{"formula": "Cr2Cu3Sb4", "sg": "P63/mmc", "xc": "DFT (r2SCAN)", "formation energy per atom [eV per atom]": 0.04}
{"formula": "BaZnSi", "sg": "P63/mmc", "case": "electrons", "xc": "HSE06 + spin-orbit coupling", "Seebeck coefficient (1e+19 cm⁻³ doping, 900 K) [uV/K]": -1, "Seebeck coefficient (1e+21 cm⁻³ doping, 900 K) [uV/K]": -19}
{"formula": "PbV6O11", "sg": "Cc", "xc": "r2SCAN+U shifted to the HSE06 gap", "589 nm refractive index for polarization 36° off the c-axis": 2.90, "index of refraction along b at a wavelength of 589 nm": 3.10, "n (λ = 589 nm, E at 36° to a)": 3.12}
{"formula": "antifluorite K2PtCl6", "case": "Li interstitial", "xc": "r2SCAN+rVV10 with HSE06 band edges", "remark": "further charges may be stable", "ZPL (h⁺ capture at q = 0) [eV]": 2.14, "lattice reorganization energy λ (h⁺ capture, initial q = 0) [eV]": 0.87, "avg. phonon energy (h⁺ capture at q = 0) [meV]": 30, "lower bound to the Huang-Rhys S factor for hole capture at a centre in charge state 0": 29.2, "classical hole capture barrier from the configuration coordinate diagram (initial charge 0) [eV]": 0.46, "emission maximum assuming radiative hole capture by a center of charge 0 [eV]": 1.27}
{"formula": "Ag2GeTeSe2", "sg": "Cmc2_1", "case": "temperature: 600, bands: hse06, carriers: holes, doping: 19", "xc": "AMSET without the carriers' screening of phonons (r2SCAN's bands fitted to HSE06's, with spin-orbit coupling)", "hole mobility at 600 K (AMSET) [cm² V⁻¹ s⁻¹]": 35, "μ_h (AMSET, 600 K, second-best axis) [cm² V⁻¹ s⁻¹]": 26, "relative contribution of polar optical phonons to hole scattering in the pure crystal at 600 K [%]": 91, "polar optical phonon scattering rate of holes in the pure crystal at 600 K [per ps]": 80.0, "hole drift mobility μ computed using AMSET at a carrier density of 10¹⁹ cm⁻³ and 600 K [cm² V⁻¹ s⁻¹]": 27, "electrical conductivity σ computed with AMSET for 10¹⁹ cm⁻³ hole doping at 600 K [S/cm]": 44}
{"formula": "γ-eucryptite (LiAlSiO4)", "sg": "Pc", "xc": "DFT (r2SCAN)", "remark": "signs depend on the cell's orientation", "piezoelectric matrix element d11 (strain-charge form) [pC/N]": -1.5, "piezoelectric matrix element d12 (strain-charge form) [pC/N]": 0.6, "piezoelectric matrix element d13 (strain-charge form) [pC/N]": 0.6, "piezoelectric matrix element d15 (strain-charge form) [pC/N]": -1.6, "piezoelectric matrix element d24 (strain-charge form) [pC/N]": -1.5, "piezoelectric matrix element d26 (strain-charge form) [pC/N]": 3.7}
{"formula": "anatase TiO2", "sg": "I4_1/amd", "case": "Mo interstitial", "xc": "hybrid DFT (HSE06)", "(+4/+3) level relative to the valence band maximum [eV]": 2.92, "(+4/+3) level's depth below the conduction band minimum [eV]": 0.75}
{"formula": "Hf4CuN2", "sg": "Cmcm", "xc": "DFT (r2SCAN)", "interband part of Im ε(ω) at a photon energy of 3 eV": 12, "interband part of Im ε(ω) at a photon energy of 5 eV": 7.1}
{"formula": "La3Ir2Cu3", "sg": "Cmcm", "xc": "DFT (r2SCAN)", "optical dielectric constant (real part, 633 nm)": 3.5, "dielectric loss factor ε″ at 633 nm wavelength": 22}
{"formula": "LiSr2OsN4", "sg": "P2_1/m", "xc": "DFT (r2SCAN)", "⟨V_Bader⟩(Li) [Å³]": 3.3, "⟨V_Bader⟩(Sr) [Å³]": 17.0, "⟨V_Bader⟩(Os) [Å³]": 13.5, "⟨V_Bader⟩(N) [Å³]": 16.9}
{"formula": "Fe3Sn2Ge", "sg": "P6/mmm", "xc": "DFT (r2SCAN)", "remark": "metallic, and in good metals electrons carry most of the heat", "K/μ": 1.89, "longitudinal wave velocity [km/s]": 4.79, "v_t [km/s]": 2.67, "v_m [km/s]": 2.97, "Debye temperature θ_D [K]": 342, "minimum lattice thermal conductivity [W/(m K)]": 0.84}
{"formula": "In3Ga2AlP6", "sg": "Pmm2", "xc": "hybrid DFT (HSE06)", "calculated minimum vertical band gap [eV]": 2.084}
{"formula": "PtPd14Bi", "sg": "Amm2", "case": "neutral Pt on the Pd site (site 7 of 7), 32 atoms per supercell", "xc": "hybrid DFT (HSE06)", "average DOS within approximately ±0.4 eV of the Fermi level [states/eV per atom]": 1.073}
{"formula": "Ag2InGaTe4", "sg": "I-4", "case": "vacant Ga site, at the allowed chemical potentials that minimize its formation energy", "xc": "r2SCAN+rVV10 with HSE06 band edges", "remark": "further charges may be stable", "formation energy with the Fermi level at midgap [eV]": 1.43}
{"formula": "MgZn2-type CsNa2", "xc": "DFT (r2SCAN)", "bulk elastic modulus [GPa]": 4}
{"formula": "CuAl3P2Se2", "sg": "P-4m2", "xc": "DFT (r2SCAN)", "cell volume per atom [A^3/atom]": 21.0}